First-principles data

HSE06 hybrid DFT gives hexagonal Ba4OF6 (P63mc, #186) a calculated minimum direct band gap of 5.41 eV, a D_calc of 5.01 g cm⁻³ and an energy relative to competing phases of 55 meV per atom.